Simulation summary

A substitutional Pt impurity at the Au site (Pt(Au)) (next to 11 Au and 1 Ti) in TiAu8 [I4/mmm] (1 out of 24) was studied in DFT-r2SCAN, where its lattice constant a equals 8.881 Å, its lattice constant c equals 3.950 Å, its mean distance from the doped site to its 12 nearest neighbours equals 2.911 Å and its change in volume per atom equals -0.474 %.
A substitutional Si impurity at the In site (Si(In)) in InSbSe3 [Pnma] was studied in the study of a defect (r²SCAN, against HSE06's band edges), where its defect's formation energy in mid-gap, under the growth that favours it equals 0.23 eV.
BaNiIr2 [R-3m] was studied in DFT-r2SCAN, where its plasma frequency equals 2.87 eV, its rms Fermi velocity equals 3.50 ×10⁵ m/s, its resistivity times mean free path equals 23.4 ×10⁻¹⁶ Ω m², its lowest plasma frequency equals 0.43 eV, its highest plasma frequency equals 3.50 eV and its resistivity times mean free path along best axis equals 15.7 ×10⁻¹⁶ Ω m².
Within DFT-r2SCAN, the (331) Heusler Fe2VSi surface is found to have a work function of 4.08 eV.
K2CaMn2Te4 [Cm] was studied in PBEsol+DMFT, where its theoretical band gap equals 2.54 eV.
MgZn5Ga6 [P2/m] was studied in DFT-r2SCAN, where its resistivity times mean free path along worst axis equals 8.38 ×10⁻¹⁶ Ω m².
Within DFT-r2SCAN, Fe6PdPt [Cmmm] is found to have a nearest neighbours (Fe–Fe) of 2.57 Å, a nearest neighbours (Fe–Pd) of 2.57 Å and a nearest neighbours (Fe–Pt) of 2.57 Å.
Within r²SCAN+rVV10, TlCeP2Se6 [P21/c] is found to have an electrons per atom (filled shells, Tl 6s) of 2.0, a band centre from the valence band top (filled shells, Tl 6s) of -4.34 eV, an electrons per atom (filled shells, Tl 6p) of 0.9, an electrons per atom (filled shells, Ce 5d) of 1.7, an electrons per atom (filled shells, Ce 4f) of 1.2 and a band centre from the valence band top (filled shells, Ce 4f) of -0.15 eV.
Within r²SCAN+rVV10, C16H17NO [P21] is found to have an electron density of states mass of 6.5 m_e, an effective density of conduction states at 300 K of 4.2e+20 per cm³, a distance to the next conduction band of 0.00 eV, a hole mass of 4.2 m_e, a hole density of states mass of 4.1 m_e and an effective density of valence states at 300 K of 2.1e+20 per cm³.
Hole-type charge carriers in AlF3 (aluminum fluoride) [Im-3] was studied in HSE06 + SOC (remark: The holes are so heavy that they may hop rather than move in bands, which the calculation assumes), where its Seebeck coefficient at 300 K (doping 1e+18 per cm³) equals 818 μV/K, its Seebeck coefficient at 300 K (doping 1e+19 per cm³) equals 620 μV/K, its Seebeck coefficient at 300 K (doping 1e+20 per cm³) equals 422 μV/K and its Seebeck coefficient at 300 K (doping 1e+21 per cm³) equals 229 μV/K.
Ra3MnThS6 [R-3c] was studied in r²SCAN+rVV10, where its mean Bader charge (Ra) equals 1.52 e, its mean Bader charge (Mn) equals 1.24 e, its mean Bader charge (Th) equals 2.30 e and its mean Bader charge (S) equals -1.35 e.
Within r²SCAN+rVV10, KNaRhCl6 [P312] is found to have an energy above hull of 84 meV/atom, a cohesive energy of 3.11 eV/atom and a density of 2.55 g/cm³.
SrIrSn5 [P4/mmm] was studied in DFT-r2SCAN, where its states at the Fermi level equals 0.30 per eV per atom.
PdAu4Zn3 [I4/mmm] was studied in DFT-r2SCAN, where its colour CIELAB (L*) equals 85, its colour CIELAB (a*) equals 5, its colour CIELAB (b*) equals 9 and its colour CIELAB (C*) equals 10.
Within DFT-r2SCAN, MgAg2GePo4 [I-4] is found to have a formation energy of -0.13 eV/atom.
Within DFT-HSE06, a substitutional Si impurity at the Sn site (Si(Sn)) in rutile tin dioxide is found to have a net spin moment (charge +1) of 1 μB and a net spin moment (charge 0) of 0 μB.